DFT results

Q: What does DFT (PBEsol) give for monoclinic Ge2SiN4 in P21/m?
A: The cell volume V (Z = 2) is 166.0 Å³.

Q: What does PET-MAD-S 1.6+D3(BJ) (machine-learned potential) give for Cs4MgCdPb2 in C2/m?
A: The cell volume V (16 atoms) is 767.1 Å³.

Task: estimate the r2SCAN+rVV10 result for tetragonal Mg4AsTe2I in I-42m.
Answer: cell volume V 517.4 Å³, number of formula units Z 2 and volume per atom 32.34 Å³

Q: What does DFT (PBEsol) give for tetragonal TaLiN2 in I-42d?
A: The unit-cell volume is 207.3 Å³ and the number of atoms in the cell is 16.

Task: estimate the DFT (r2SCAN) result for monoclinic NbAlCaO5 in Cc.
Answer: unit cell volume 402.9 Å³ and number of formula units Z 4

Task: estimate the hybrid DFT (HSE06) result for monoclinic Ag2AuSb4 in C2/m.
Answer: unit cell volume (14 atoms) 348.3 Å³

Q: What does PET-MAD-S 1.6+D3(BJ) (machine-learned potential) give for SrAl2S4 in I422?
A: The unit cell volume (Z = 2) is 323.1 Å³ and the volume per atom is 23.08 Å³.

Q: What does DFT (PBEsol) give for face-centered cubic lead?
A: The unit cell volume (4 atoms) is 120.4 Å³ and the volume per atom is 30.09 Å³.